InGa4As2N2Sb (Cm) by SCAN+rVV10 (remark: doubtful: it includes the strain energy of another functional's geometry) → alloy formation enthalpy from the Cm parent compounds InGa4As4Sb and InGa4N4Sb 70.94 meV atom⁻¹